First-principles data

1L-CaFI/1L-zirconium nitride bromide was studied in r2SCAN+rVV10 with HSE06 band edges, where its ΔEc (CaFI relative to ZrNBr) equals 2.68 eV.
1L-gallium(II) sulfide/1L-Sb2Te2Se was studied in r2SCAN+rVV10 with HSE06 band edges, where its ΔEc (GaS relative to Sb2Te2Se) equals 0.922 eV.
1L-In2Se3-oct/1L-zirconium diselenide was studied in r2SCAN+rVV10 with HSE06 band edges, where its ΔEc (In2Se3-oct relative to ZrSe2) equals -0.441 eV.
1L-ZnPS3/1L-germanium selenide was studied in r2SCAN+rVV10 with HSE06 band edges, where its ΔEc (ZnPS3 relative to GeSe) equals -0.168 eV.
1L-ZrSeS/1L-MoTeS was studied in r2SCAN+rVV10 with HSE06 band edges, where its ΔEc (ZrSeS relative to MoTeS) equals -0.116 eV.
Within r2SCAN+rVV10 with HSE06 band edges, 1L-tin selenide/1L-MoSSe is found to have a ΔEc (SnSe relative to MoSSe) of 0.382 eV.
Within r2SCAN+rVV10 with HSE06 band edges, MoSSe on WSe2 is found to have a ΔEc (MoSSe relative to WSe2) of -0.122 eV.
Within r2SCAN+rVV10 with HSE06 band edges, 1L-platinum diselenide/1L-hafnium disulfide is found to have a ΔEc (PtSe2 relative to HfS2) of 0.718 eV.
CaI2 on SnSe2 was studied in r2SCAN+rVV10 with HSE06 band edges, where its ΔEc (CaI2 relative to SnSe2) equals 2.61 eV.
ZrSeS on HfSe2 was studied in r2SCAN+rVV10 with HSE06 band edges, where its ΔEc (ZrSeS relative to HfSe2) equals -0.113 eV.
1L-WSeTe/1L-molybdenum ditelluride was studied in r2SCAN+rVV10 with HSE06 band edges, where its ΔEc (WSeTe relative to MoTe2) equals 0.497 eV.
Within r2SCAN+rVV10 with HSE06 band edges, 1L-magnesium iodide/1L-indium monoselenide is found to have a ΔEc (MgI2 relative to InSe) of 1.56 eV.
1L-hafnium diselenide/1L-HfSSe was studied in r2SCAN+rVV10 with HSE06 band edges, where its ΔEc (HfSe2 relative to HfSSe) equals 0.0465 eV.
SnSe on PtTeS was studied in r2SCAN+rVV10 with HSE06 band edges (remark: unreliable, as it has next to no gap), where its ΔEc (SnSe relative to PtTeS) equals 1.25 eV.
GeS on WSe2 was studied in r2SCAN+rVV10 with HSE06 band edges, where its ΔEc (GeS relative to WSe2) equals 0.422 eV.
WSTe on MoTe2 was studied in r2SCAN+rVV10 with HSE06 band edges, where its ΔEc (WSTe relative to MoTe2) equals 0.694 eV.
Within r2SCAN+rVV10 with HSE06 band edges, 1L-ZrSeS/1L-platinum disulfide is found to have a ΔEc (ZrSeS relative to PtS2) of -0.592 eV.
Within r2SCAN+rVV10 with HSE06 band edges, GaTe on HfS3 is found to have a ΔEc (GaTe relative to HfS3) of 1.050 eV.
ZrSeS on ZrS2 was studied in r2SCAN+rVV10 with HSE06 band edges, where its ΔEc (ZrSeS relative to ZrS2) equals 0.139 eV.